Calculated properties

Compound	Space group	Method	Result
monoclinic InSbTe₂	P2₁/m, monoclinic	r2SCAN+rVV10	ω_p 2.98 eV; r.m.s. Fermi speed 8.13 ×10⁵ m/s; ρλ 51.0 ×10⁻¹⁶ Ω m²; minimum plasma frequency 0.85 eV; maximum plasma frequency 3.61 eV; best-axis ρλ 34.0 ×10⁻¹⁶ Ω m²
Ag4CuSe4	P1	r2SCAN+rVV10	ω_p 2.96 eV; r.m.s. Fermi speed 4.89 ×10⁵ m/s; ρλ 29.2 ×10⁻¹⁶ Ω m²; minimum plasma frequency 0.81 eV; maximum plasma frequency 3.70 eV; best-axis ρλ 19.0 ×10⁻¹⁶ Ω m²
tetragonal La₂AgBi₄	P-4m2, tetragonal	r2SCAN+rVV10	ω_p 4.65 eV; r.m.s. Fermi speed 7.61 ×10⁵ m/s; ρλ 19.2 ×10⁻¹⁶ Ω m²; minimum plasma frequency 2.28 eV; maximum plasma frequency 5.47 eV; best-axis ρλ 14.4 ×10⁻¹⁶ Ω m²
rhombohedral Pd₄InAl₃	R3, rhombohedral	r2SCAN	ω_p 4.42 eV; r.m.s. Fermi speed 6.50 ×10⁵ m/s; ρλ 17.2 ×10⁻¹⁶ Ω m²